## LiAs in P21/c, electrons
r2SCAN+SOC results
remark: The undoped crystal's own electrons and holes change the coefficient by 10 μV/K or more up to 10¹⁸ per cm³ at 600 K and up to 10¹⁹ at 900 K, and the second set's often at heavier doping and lower temperature too. Those values hang on the gap, and on giving electrons and holes the same relaxation time. r2SCAN usually makes a gap too narrow. HSE06 gives these bands a gap of 0.98 eV
peak relaxation-time-normalized power factor at 300 K with S at least 100 μV K⁻¹ in absolute value: 6.2 ×10¹⁰ W/(m K² s)

## GeSe in No. 166, p-type carriers
HSE06+SOC results
maximum S²σ/τ at 300 K: 5.0 ×10¹⁰ W/(m K² s)
maximum S²σ/τ at 600 K: 11 ×10¹⁰ W/(m K² s)
maximum S²σ/τ at 900 K: 18 ×10¹⁰ W/(m K² s)

## ordered Mg0.75Cd0.25O in No. 47, p-type carriers
r2SCAN+SOC results
maximum S²σ/τ at 300 K: 11 ×10¹⁰ W/(m K² s)
maximum S²σ/τ at 600 K: 27 ×10¹⁰ W/(m K² s)
maximum S²σ/τ at 900 K: 49 ×10¹⁰ W/(m K² s)

## ordered CuBSe1.5S0.5 in No. 5, mobile electrons
r2SCAN+SOC results
maximum S²σ/τ at 300 K: 7.5 ×10¹⁰ W/(m K² s)
maximum S²σ/τ at 600 K: 25 ×10¹⁰ W/(m K² s)
maximum S²σ/τ at 900 K: 48 ×10¹⁰ W/(m K² s)

## Pb7SnTe8 in No. 225, mobile electrons
HSE06+SOC results
maximum S²σ/τ at 300 K: 5.7 ×10¹⁰ W/(m K² s)
maximum S²σ/τ at 600 K: 23 ×10¹⁰ W/(m K² s)
maximum S²σ/τ at 900 K: 53 ×10¹⁰ W/(m K² s)

## Ba3Sc2O5S in P4/mmm, holes
r2SCAN+SOC results
peak relaxation-time-normalized power factor at 300 K with S at least 100 μV K⁻¹ in absolute value: 7.9 ×10¹⁰ W/(m K² s)

## AgRhF4 in P21/c, holes
r2SCAN+SOC results
remark: The undoped crystal's own electrons and holes change the coefficient by 10 μV/K or more up to 10¹⁸ per cm³ at 600 K and up to 10¹⁹ at 900 K, and the second set's often at heavier doping and lower temperature too. Those values hang on the gap, and on giving electrons and holes the same relaxation time. r2SCAN usually makes a gap too narrow. HSE06 gives these bands a gap of 2.27 eV
maximum S²σ/τ at 300 K: 8.1 ×10¹⁰ W/(m K² s)
maximum S²σ/τ at 600 K: 19 ×10¹⁰ W/(m K² s)
maximum S²σ/τ at 900 K: 24 ×10¹⁰ W/(m K² s)

## BaCa(SO4)2 in P-3m1, electrons
HSE06+SOC results
maximum S²σ/τ at 300 K: 3.3 ×10¹⁰ W/(m K² s)
maximum S²σ/τ at 600 K: 9.2 ×10¹⁰ W/(m K² s)
maximum S²σ/τ at 900 K: 16 ×10¹⁰ W/(m K² s)

## Ti2Pt2InBi in I-42d, holes
r2SCAN+SOC results
remark: The undoped crystal's own electrons and holes change the coefficient by 10 μV/K or more up to 10¹⁸ per cm³ at 600 K and up to 10¹⁹ at 900 K, and the second set's often at heavier doping and lower temperature too. Those values hang on the gap, and on giving electrons and holes the same relaxation time
maximum S²σ/τ at 300 K: 11 ×10¹⁰ W/(m K² s)
maximum S²σ/τ at 600 K: 24 ×10¹⁰ W/(m K² s)
maximum S²σ/τ at 900 K: 30 ×10¹⁰ W/(m K² s)

## ZnTiF6 in No. 148, mobile electrons
HSE06+SOC results
remark: The electrons are so heavy that they may hop rather than move in bands, which the calculation assumes
maximum S²σ/τ at 300 K: 8.0 ×10¹⁰ W/(m K² s)
maximum S²σ/τ at 600 K: 5.4 ×10¹⁰ W/(m K² s)
maximum S²σ/τ at 900 K: 3.8 ×10¹⁰ W/(m K² s)

## C15 Laves phase BaPd2, mobile electrons
r2SCAN+SOC results
remark: The undoped crystal's own electrons and holes change the coefficient by 10 μV/K or more up to 10²¹ per cm³ at 300 K, up to 10²¹ at 600 K and up to 10²¹ at 900 K, and the second set's often at heavier doping and lower temperature too. Those values hang on the overlap, and on giving electrons and holes the same relaxation time. HSE06 gives these bands no gap
maximum S²σ/τ at 300 K: 11 ×10¹⁰ W/(m K² s)
maximum S²σ/τ at 600 K: 33 ×10¹⁰ W/(m K² s)
maximum S²σ/τ at 900 K: 48 ×10¹⁰ W/(m K² s)

## Ga2TeS4 in No. 87, mobile electrons
r2SCAN+SOC results
maximum S²σ/τ at 300 K: 19 ×10¹⁰ W/(m K² s)
maximum S²σ/τ at 600 K: 40 ×10¹⁰ W/(m K² s)
maximum S²σ/τ at 900 K: 49 ×10¹⁰ W/(m K² s)

## ordered ZnSe0.875S0.125 in No. 216, mobile electrons
r2SCAN+SOC results
maximum S²σ/τ at 300 K: 1.5 ×10¹⁰ W/(m K² s)
maximum S²σ/τ at 600 K: 4.0 ×10¹⁰ W/(m K² s)
maximum S²σ/τ at 900 K: 7.2 ×10¹⁰ W/(m K² s)

## CaZnAs in C2/m, holes
r2SCAN+SOC results
remark: The undoped crystal's own electrons and holes change the coefficient by 10 μV/K or more up to 10¹⁸ per cm³ at 600 K and up to 10¹⁹ at 900 K, and the second set's often at heavier doping and lower temperature too. Those values hang on the gap, and on giving electrons and holes the same relaxation time. r2SCAN usually makes a gap too narrow. HSE06 gives these bands a gap of 0.77 eV
maximum S²σ/τ at 300 K: 6.7 ×10¹⁰ W/(m K² s)
maximum S²σ/τ at 600 K: 19 ×10¹⁰ W/(m K² s)
maximum S²σ/τ at 900 K: 33 ×10¹⁰ W/(m K² s)

## half-Heusler TiPtSn, p-type carriers
r2SCAN+SOC results
remark: The undoped crystal's own electrons and holes change the coefficient by 10 μV/K or more up to 10¹⁸ per cm³ at 600 K and up to 10¹⁹ at 900 K, and the second set's often at heavier doping and lower temperature too. Those values hang on the gap, and on giving electrons and holes the same relaxation time
maximum S²σ/τ at 300 K: 11 ×10¹⁰ W/(m K² s)
maximum S²σ/τ at 600 K: 31 ×10¹⁰ W/(m K² s)
maximum S²σ/τ at 900 K: 55 ×10¹⁰ W/(m K² s)

## ZnAu2O4 in No. 88, p-type carriers
HSE06+SOC results
maximum S²σ/τ at 300 K: 60 ×10¹⁰ W/(m K² s)
maximum S²σ/τ at 600 K: 100 ×10¹⁰ W/(m K² s)
maximum S²σ/τ at 900 K: 120 ×10¹⁰ W/(m K² s)

## Cs2S3 in No. 36, mobile electrons
r2SCAN+SOC results
maximum S²σ/τ at 300 K: 5.4 ×10¹⁰ W/(m K² s)
maximum S²σ/τ at 600 K: 15 ×10¹⁰ W/(m K² s)
maximum S²σ/τ at 900 K: 24 ×10¹⁰ W/(m K² s)

## PrP5 in No. 11, p-type carriers
HSE06 results
peak relaxation-time-normalized power factor at 300 K with S at least 100 μV K⁻¹ in absolute value: 4.6 ×10¹⁰ W/(m K² s)

## chalcopyrite AgAlTe2, mobile electrons
r2SCAN+SOC results
peak relaxation-time-normalized power factor at 300 K with S at least 100 μV K⁻¹ in absolute value: 1.5 ×10¹⁰ W/(m K² s)

## SrHBr in No. 129, p-type carriers
HSE06+SOC results
peak relaxation-time-normalized power factor at 300 K with S at least 100 μV K⁻¹ in absolute value: 5.0 ×10¹⁰ W/(m K² s)

## PdS2 in No. 12, p-type carriers
r2SCAN+SOC results
remark: The undoped crystal's own electrons and holes change the coefficient by 10 μV/K or more up to 10¹⁹ per cm³ at 300 K, up to 10²⁰ at 600 K and up to 10²⁰ at 900 K, and the second set's often at heavier doping and lower temperature too. Those values, of which some even have their sign reversed, hang on the gap, and on giving electrons and holes the same relaxation time. r2SCAN usually makes a gap too narrow. HSE06 gives these bands a gap of 0.84 eV
maximum S²σ/τ at 300 K: 12 ×10¹⁰ W/(m K² s)
maximum S²σ/τ at 600 K: 27 ×10¹⁰ W/(m K² s)
maximum S²σ/τ at 900 K: 31 ×10¹⁰ W/(m K² s)

## BaAg2GeSe4 in No. 23, mobile electrons
r2SCAN+SOC results
remark: The undoped crystal's own electrons and holes change the coefficient by 10 μV/K or more up to 10¹⁸ per cm³ at 600 K and up to 10¹⁹ at 900 K, and the second set's often at heavier doping and lower temperature too. Those values hang on the gap, and on giving electrons and holes the same relaxation time. r2SCAN usually makes a gap too narrow. HSE06 gives these bands a gap of 0.93 eV
maximum S²σ/τ at 300 K: 6.2 ×10¹⁰ W/(m K² s)
maximum S²σ/τ at 600 K: 15 ×10¹⁰ W/(m K² s)
maximum S²σ/τ at 900 K: 24 ×10¹⁰ W/(m K² s)

## Na2Pt(OH)6 in No. 147, mobile electrons
r2SCAN+SOC results
maximum S²σ/τ at 300 K: 17 ×10¹⁰ W/(m K² s)
maximum S²σ/τ at 600 K: 36 ×10¹⁰ W/(m K² s)
maximum S²σ/τ at 900 K: 49 ×10¹⁰ W/(m K² s)

## tetragonal CsAuCl3 perovskite in I4/mmm, holes
HSE06+SOC results
maximum S²σ/τ at 300 K: 15 ×10¹⁰ W/(m K² s)
maximum S²σ/τ at 600 K: 38 ×10¹⁰ W/(m K² s)
maximum S²σ/τ at 900 K: 58 ×10¹⁰ W/(m K² s)